Q: What does r2SCAN+U give for NiZrCl₆ (R3̄)?
A: The volume of the unit cell (hexagonal axes) is 557.3 Å³, the number of formula units Z is 3 and the volume per atom is 23.22 Å³.

Task: estimate the DFT-PBE result for YCoGa₅ (P4/mmm).
Answer: cell volume 122.1 Å³, number of atoms in the cell 7 and volume per atom 17.45 Å³

Q: What does DFT-r2SCAN give for Tl2PtF6 (P-3m1)?
A: The volume of the conventional unit cell (9 atoms) is 146.6 Å³.

Task: estimate the DFT-PBEsol result for ZrIrPdAl (F4̄3m).
Answer: cell volume V (Z = 4) 254.9 Å³

Q: What does DFT-PBE give for Ti₂TaNb₃N₆ (Cm)?
A: The unit cell volume is 250.3 Å³, the number of formula units Z is 2 and the volume per atom is 10.43 Å³.

Task: estimate the WC result for CdHg3Te4 (Amm2).
Answer: unit cell volume (16 atoms) 588.9 Å³

Q: What does SevenNet-l3i5 (machine-learned potential) give for GaAuBi2 (R3m)?
A: The cell volume V (hexagonal axes) is 394.2 Å³, the number of atoms in the cell is 12 and the volume per atom is 32.85 Å³.

Task: estimate the DFT-r2SCAN result for CsIO3 (R3m).
Answer: unit cell volume (hexagonal axes, 15 atoms) 309.4 Å³

Q: What does PBEsol+U give for LaOBr (P4/nmm)?
A: The unit-cell volume is 124.0 Å³, the number of atoms in the cell is 6 and the volume per atom is 20.67 Å³.

Task: estimate the r2SCAN+rVV10 result for Cd4BeS5 (I-4).
Answer: unit cell volume 447.0 Å³, number of atoms in the cell 20 and volume per atom 22.35 Å³

Q: What does DFT-r2SCAN give for Nb6CoAl2 (P-62m)?
A: The volume of the unit cell is 151.8 Å³ and the number of formula units Z is 1.

Task: estimate the DFT-r2SCAN result for Lu₂IrCrO₈ (Cmmm).
Answer: unit cell volume 289.5 Å³ and number of formula units Z 2

Task: estimate the DFT-HSE06 result for CoRuCu₁₆ (C2/m) (remark: doubtful).
Answer: volume of the unit cell 438.8 Å³, number of atoms in the cell 36 and volume per atom 12.19 Å³

Q: What does r2SCAN+U give for CoSc2O4 (Pnma)?
A: The unit cell volume is 315.6 Å³ and the number of atoms in the cell is 28.

Task: estimate the DFT-PBEsol result for Zr₂Ni₂Au (P4/mbm).
Answer: unit cell volume 158.9 Å³ and number of atoms in the cell 10

Task: estimate the r2SCAN+rVV10 result for C20H16Cl2N4O8Pt (P-1).
Answer: cell volume (51 atoms) 508.5 Å³

Q: What does r2SCAN+rVV10 give for NaCl-type BaTe?
A: The unit-cell volume (Z = 4) is 345.4 Å³.

Task: estimate the OFR2 result for Pd5Sn (Pmmn).
Answer: unit cell volume 184.1 Å³ and number of formula units Z 2

Q: What does DFT-PBEsol give for CoNbO₄ (Cmmm)?
A: The unit cell volume is 120.4 Å³, the number of atoms in the cell is 12 and the volume per atom is 10.04 Å³.

Task: estimate the EAM (force field) result for CoNi4Cu5 (C2/m).
Answer: unit-cell volume 227.2 Å³, number of atoms in the cell 20 and volume per atom 11.36 Å³

Q: What does DFT-PBE give for AlInGa₄Sb₆ (Cm)?
A: The unit cell volume is 746.0 Å³ and the number of formula units Z is 2.

Task: estimate the DFT-r2SCAN result for Mn₅GeB₂ (I4/mcm).
Answer: volume of the conventional unit cell 343.0 Å³ and number of formula units Z 4

Task: estimate the DFT-r2SCAN result for Mg2CdZnS4 (Cm).
Answer: cell volume 359.0 Å³ and number of formula units Z 2

Q: What does r2SCAN+D3(BJ) give for NbOBr3 (Aem2)?
A: The unit-cell volume (Z = 4) is 645.6 Å³.